Simulation summary

At the r2SCAN+U level, Hf4V2O13 (space group Ima2) shows an enthalpy of formation of -3.18 eV per atom.
At the LDA level, tetragonal InAsS4 (space group I-4, tetragonal) (remark: doubtful: it includes the strain energy of another functional's geometry) shows an enthalpy of formation of -0.26 eV per atom.
According to PBEsol, tetragonal Pd4CuIn3 (space group P4/mmm, tetragonal) has an enthalpy of formation of -0.44 eV per atom.
According to r2SCAN, monoclinic K2BaCd2O4 (space group C2/m, monoclinic) has an enthalpy of formation of -1.62 eV per atom.
At the HSE06 level, MoZnB4 (space group Immm) shows an enthalpy of formation of -0.02 eV per atom.
At the HSE06 level, orthorhombic Cu2SiS3 (space group Cmc2_1, orthorhombic) shows an enthalpy of formation of -0.58 eV per atom.
According to PET-OMat-S (machine-learned potential), cubic Nb3CoC4 (space group Pm-3m, cubic) has an enthalpy of formation of -0.13 eV per atom.
At the MACE-MPA-0 (machine-learned potential) level, rhombohedral In3BNAs3 (space group R3m, rhombohedral) shows an enthalpy of formation of 0.52 eV per atom.
At the r2SCAN level, tetragonal ordered Zn0.2Cd0.8S (space group I-4, tetragonal) shows an enthalpy of formation of -0.83 eV per atom.
At the r2SCAN level, cubic LaNi4Sn12 (space group Im-3, cubic) shows an enthalpy of formation of -0.21 eV per atom.
According to r2SCAN, cubic YRh2Ga (space group Fm-3m, cubic) has an enthalpy of formation of -0.83 eV per atom.
At the r2SCANh level, trigonal Ba5Ta4O15 (space group P-3m1, trigonal) shows an enthalpy of formation of -3.33 eV per atom.
At the HSE06 level, triclinic Mg4Hg2Te5S (space group P1, triclinic) shows an enthalpy of formation of -0.81 eV per atom.
At the r2SCAN level, NiAg2CuIn2 (space group P3m1) shows an enthalpy of formation of 0.03 eV per atom.
At the optB86b-vdW level, tetragonal PbBiS2F (space group P4/nmm, tetragonal) shows an enthalpy of formation of -1.06 eV per atom.
At the r2SCAN+rVV10 level, orthorhombic K2CaZnP2 (space group Ibam, orthorhombic) shows an enthalpy of formation of -0.73 eV per atom.
According to r2SCAN, Rb2Sn2O3 (space group R-3m) has an enthalpy of formation of -1.57 eV per atom.
According to r2SCAN+rVV10, tetragonal SrMoAs2 (space group I-42d, tetragonal) (non-spin-polarized) has an enthalpy of formation of -0.32 eV per atom.
At the r2SCAN level, tetragonal La2MgPt4Sn3 (space group P-4m2, tetragonal) shows an enthalpy of formation of -0.98 eV per atom.
At the r2SCAN level, tetragonal Mg5CoNi2O8 (space group P4/mmm, tetragonal) (remark: not the ground state) shows an enthalpy of formation of -2.26 eV per atom.
At the r2SCAN level, monoclinic La2Ti2SiO9 (space group C2/m, monoclinic) shows an enthalpy of formation of -3.54 eV per atom.
According to r2SCAN, tetragonal Sc2IrPt (space group P4/mmm, tetragonal) has an enthalpy of formation of -1.20 eV per atom.
According to RPA@PBEsol, tetragonal FeGa2 (space group P4/mmm, tetragonal) (remark: not the ground state; doubtful: it includes the strain energy of another functional's geometry) has an enthalpy of formation of -0.18 eV per atom.
According to r2SCAN, hexagonal CeZnSn (space group P6_3/mmc, hexagonal) has an enthalpy of formation of -0.69 eV per atom.
At the HSE06 level, tetragonal LaCoGe6 (space group P4/mmm, tetragonal) shows an enthalpy of formation of -0.05 eV per atom.
At the HSE06 level, SrCaMgPBi (space group Cmc21) shows an enthalpy of formation of -1.03 eV per atom.
According to r2SCAN+D3(BJ)-ATM, rhombohedral In2GaAl2Sb5 (space group R3m, rhombohedral) has an enthalpy of formation of -0.20 eV per atom.
At the revTPSS level, rhombohedral Au2Nb4N3 (space group R-3m, rhombohedral) shows an enthalpy of formation of -0.79 eV per atom.
At the r2SCAN level, orthorhombic IrB (space group Pnma, orthorhombic) (remark: doubtful: it includes the strain energy of another functional's geometry) shows an enthalpy of formation of -0.24 eV per atom.
According to PBEsol, tetragonal Au3VO4 (space group I-42m, tetragonal) has an enthalpy of formation of -0.58 eV per atom.
According to PET-MAD-S 1.6 (machine-learned potential), B8 AlAs has an enthalpy of formation of -0.29 eV per atom. Experiment gives AlAs (cubic, F-43m) a formation enthalpy of -116.3 kJ/mol, or -0.6027 eV/atom (298 K).
At the SOGGA level, monoclinic CsKIn2O2 (space group Cm, monoclinic) (remark: doubtful: it includes the strain energy of another functional's geometry) shows an enthalpy of formation of -1.06 eV per atom.